Calculations on Bi2Ge3Se6 (R3m) with r²SCAN+SOC (remark: The undoped crystal's own electrons and holes change the coefficient by 10 μV/K or more up to 10²⁰ per cm³ at 300 K, up to 10²¹ at 600 K and up to 10²¹ at 900 K, and the second set's often at heavier doping and lower temperature too. Those values, of which some even have their sign reversed, hang on the overlap, and on giving electrons and holes the same relaxation time. r2SCAN can close a real gap. HSE06 gives these bands no gap) yield a thermoelectric power of the undoped crystal at 300 K of -2 uV/K, a thermoelectric power of the undoped crystal at 600 K of -7 uV/K and a thermoelectric power of the undoped crystal at 900 K of -10 uV/K.
With r²SCAN+SOC, we obtain for HoCuPb (P63mc) (remark: The undoped crystal's own electrons and holes change the coefficient by 10 μV/K or more up to 10²⁰ per cm³ at 300 K, up to 10²⁰ at 600 K and up to 10²¹ at 900 K, and the second set's often at heavier doping and lower temperature too. Those values, of which some even have their sign reversed, hang on the overlap, and on giving electrons and holes the same relaxation time. r2SCAN can close a real gap. In the DFT code and without spin-orbit coupling, HSE06 gives these bands no gap) a thermoelectric power of the undoped crystal at 300 K of -15 uV/K, a thermoelectric power of the undoped crystal at 600 K of -27 uV/K and a thermoelectric power of the undoped crystal at 900 K of -34 uV/K.
Calculations on SnZnCa (P6_3mc) with r²SCAN+SOC (remark: The undoped crystal's own electrons and holes change the coefficient by 10 μV/K or more up to 10²⁰ per cm³ at 300 K, up to 10²⁰ at 600 K and up to 10²⁰ at 900 K, and the second set's often at heavier doping and lower temperature too. Those values, of which some even have their sign reversed, hang on the overlap, and on giving electrons and holes the same relaxation time. r2SCAN can close a real gap) yield a thermoelectric power of the undoped crystal at 300 K of -17 uV/K, a thermoelectric power of the undoped crystal at 600 K of -30 uV/K and a thermoelectric power of the undoped crystal at 900 K of -37 uV/K.
With HSE06+SOC, we obtain for CsSb2S4 (P-1) a thermoelectric power of the undoped crystal at 900 K of -424 uV/K.
With r²SCAN+SOC, we obtain for lanthanum diselenide (LaSe2) (P4/nmm) (remark: The undoped crystal's own electrons and holes change the coefficient by 10 μV/K or more up to 10²⁰ per cm³ at 300 K, up to 10²¹ at 600 K and up to 10²¹ at 900 K, and the second set's often at heavier doping and lower temperature too. Those values hang on the overlap, and on giving electrons and holes the same relaxation time. r2SCAN can close a real gap) a Sa (undoped, 600 K) of 2 uV/K.
Calculations on GaMgAgTe3 (Cm) with HSE06+SOC yield a Seebeck coefficient along the maximum-conductivity direction at zero doping and T = 600 K of -164 uV/K, a Seebeck coefficient along the maximum-conductivity direction at zero doping and T = 900 K of -146 uV/K, a S (undoped, second-best conducting axis, 600 K) of -495 uV/K, a S (undoped, second-best conducting axis, 900 K) of -314 uV/K, an undoped Seebeck coefficient along the third-best conducting direction at 600 K of -890 uV/K and an undoped Seebeck coefficient along the third-best conducting direction at 900 K of -612 uV/K.
Calculations on SnMgAg2S4 (P-42m) with r²SCAN+SOC (remark: The undoped crystal's own electrons and holes change the coefficient by 10 μV/K or more up to 10¹⁹ per cm³ at 900 K, and the second set's often at heavier doping and lower temperature too. Those values hang on the gap, and on giving electrons and holes the same relaxation time. r2SCAN usually makes a gap too narrow. HSE06 gives these bands a gap of 1.58 eV) yield a thermoelectric power of the undoped crystal at 600 K of -581 uV/K and a thermoelectric power of the undoped crystal at 900 K of -408 uV/K.
With r²SCAN+SOC, we obtain for ZnC4N2H4I2 (P21/m) a Seebeck coefficient along the maximum-conductivity direction at zero doping and T = 900 K of -1062 uV/K and a S (undoped, second-best conducting axis, 900 K) of 714 uV/K.
With r²SCAN+SOC, we obtain for phosphorus (P) (P-3m1) (remark: The undoped crystal's own electrons and holes change the coefficient by 10 μV/K or more up to 10¹⁹ per cm³ at 600 K and up to 10²⁰ at 900 K, and the second set's often at heavier doping and lower temperature too. Those values, of which some even have their sign reversed, hang on the gap, and on giving electrons and holes the same relaxation time. r2SCAN usually makes a gap too narrow. HSE06 gives these bands a gap of 0.81 eV) a thermoelectric power of the undoped crystal at 300 K of -241 uV/K, a thermoelectric power of the undoped crystal at 600 K of -155 uV/K and a thermoelectric power of the undoped crystal at 900 K of -133 uV/K.
With r²SCAN+SOC, we obtain for Ag3PTe4 (Pmn2_1) (remark: The undoped crystal's own electrons and holes change the coefficient by 10 μV/K or more up to 10¹⁸ per cm³ at 300 K, up to 10¹⁹ at 600 K and up to 10²⁰ at 900 K, and the second set's often at heavier doping and lower temperature too. Those values hang on the gap, and on giving electrons and holes the same relaxation time. r2SCAN usually makes a gap too narrow. HSE06 gives these bands a gap of 0.52 eV) a Sa (undoped, 900 K) of 20 uV/K, an undoped thermopower at 600 K with ∇T along b of -28 uV/K and an undoped thermopower at 900 K with ∇T along b of 35 uV/K.
With r²SCAN+SOC, we obtain for CdCu2SiSe2S2 (Fmm2) (remark: The undoped crystal's own electrons and holes change the coefficient by 10 μV/K or more up to 10¹⁸ per cm³ at 900 K, and the second set's often at heavier doping and lower temperature too. Those values hang on the gap, and on giving electrons and holes the same relaxation time. r2SCAN usually makes a gap too narrow. HSE06 gives these bands a gap of 1.86 eV) a thermoelectric power of the undoped crystal at 600 K of -640 uV/K and a thermoelectric power of the undoped crystal at 900 K of -422 uV/K.
With r²SCAN+SOC, we obtain for Cu6TaVS8 (P-4m2) (remark: The undoped crystal's own electrons and holes change the coefficient by 10 μV/K or more up to 10¹⁸ per cm³ at 900 K, and the second set's often at heavier doping and lower temperature too. Those values hang on the gap, and on giving electrons and holes the same relaxation time. r2SCAN usually makes a gap too narrow. HSE06 gives these bands a gap of 2.14 eV) a Sa (undoped, 600 K) of 713 uV/K, a Sa (undoped, 900 K) of 588 uV/K, a c-axis Seebeck coefficient αc (undoped, T = 600 K) of 584 uV/K and a c-axis Seebeck coefficient αc (undoped, T = 900 K) of 495 uV/K.